First-principles data

- a-Si23.6Mg18.6O41.6N16.2: HSE06 (remark: a learned potential made the glass) computed band gap (tail states included) 4.152 eV
- a-Si34.1Ti2.2O45.9N17.8: HSE06 (remark: a learned potential made the glass) computed band gap (tail states included) 3.096 eV